First-principles data

r2SCAN meta-GGA predicts that CaSe$_{2}$ [I4/mcm, no. 140] has a r2SCAN band gap before spin-orbit correction of 0.76 eV. r2SCAN meta-GGA predicts that UPb2K2S6 [C2/m] has a r2SCAN band gap before spin-orbit correction of 1.06 eV. r2SCAN meta-GGA predicts that Ba$_{6}$TeSe$_{2}$S$_{3}$ [C2/m, no. 12] has a r2SCAN band gap before spin-orbit correction of 2.09 eV. r2SCAN meta-GGA predicts that SrSnSe$_{2}$ [Cm, no. 8] has a r2SCAN band gap before spin-orbit correction of 0.57 eV. r2SCAN meta-GGA predicts that PbLa$_{2}$Br$_{2}$ [R$\bar{3}$m, no. 166] has a r2SCAN band gap before spin-orbit correction of 0.45 eV. r2SCAN meta-GGA predicts that BaPdO$_{3}$ [C2/m, no. 12] has a r2SCAN band gap before spin-orbit correction of 1.83 eV. r2SCAN meta-GGA gives ICl$_{2}$ [P1, no. 1] a r2SCAN band gap before spin-orbit correction of 1.98 eV. r2SCAN meta-GGA gives magnesium orthogermanate (Mg$_{2}$GeO$_{4}$) [Imma, no. 74] a r2SCAN band gap before spin-orbit correction of 3.80 eV. Experiment gives Mg2GeO4 (spinel, Fd-3m) an optical gap of 5.1 eV (film, spectroscopic ellipsometry). r2SCAN meta-GGA gives calcium selenite (CaSeO$_{3}$) [P2$_{1}$/c, no. 14] a r2SCAN band gap before spin-orbit correction of 4.64 eV. r2SCAN meta-GGA predicts that Ba$_{2}$HgSbP [P2$_{1}$/m, no. 11] has a r2SCAN band gap before spin-orbit correction of 0.48 eV. r2SCAN meta-GGA predicts that Tl$_{2}$BaO$_{2}$ [R$\bar{3}$m, no. 166] has a r2SCAN band gap before spin-orbit correction of 1.96 eV. r2SCAN meta-GGA predicts that LiZr2(PO4)3 [P21/c] has a r2SCAN band gap before spin-orbit correction of 5.07 eV. r2SCAN meta-GGA predicts that CuAu-ordered Ga$_{0.5}$Al$_{0.5}$N has a r2SCAN band gap before spin-orbit correction of 3.37 eV. r2SCAN meta-GGA predicts that BaSnP$_{2}$ [I$\bar{4}$2d, no. 122] has a r2SCAN band gap before spin-orbit correction of 1.10 eV. r2SCAN meta-GGA gives CrB$_{2}$O$_{6}$ [Ibam, no. 72] a r2SCAN band gap before spin-orbit correction of 1.66 eV. r2SCAN meta-GGA predicts that C$_{2}$H$_{4}$N$_{8}$O$_{6}$ [P$\bar{1}$, no. 2] has a r2SCAN band gap before spin-orbit correction of 3.20 eV. r2SCAN meta-GGA predicts that C$_{14}$H$_{14}$N$_{4}$O$_{3}$ [P$\bar{1}$, no. 2] has a r2SCAN band gap before spin-orbit correction of 1.47 eV. r2SCAN meta-GGA gives yttrium orthoscandate (YScO$_{3}$) [Imma, no. 74] a r2SCAN band gap before spin-orbit correction of 4.20 eV. When YScO3 (amorphous) is measured, the band gap is 6.0 eV (film). r2SCAN meta-GGA predicts that NaTlCaBr$_{4}$ [Imma, no. 74] has a r2SCAN band gap before spin-orbit correction of 4.22 eV. r2SCAN meta-GGA gives ordered HfRhSb$_{0.5}$As$_{0.5}$ [Pm, no. 6] a r2SCAN band gap before spin-orbit correction of 1.08 eV. r2SCAN meta-GGA predicts that YNbPd$_{2}$Sn$_{2}$ [Pmn2$_{1}$, no. 31] has a r2SCAN band gap before spin-orbit correction of 0.45 eV. r2SCAN meta-GGA predicts that KBeP3O9 [P212121] has a r2SCAN band gap before spin-orbit correction of 6.43 eV. r2SCAN meta-GGA gives MgB$_{2}$H$_{6}$ [P1, no. 1] a r2SCAN band gap before spin-orbit correction of 6.07 eV. r2SCAN meta-GGA gives LiPbPaS$_{4}$ [Imma, no. 74] a r2SCAN band gap before spin-orbit correction of 1.35 eV.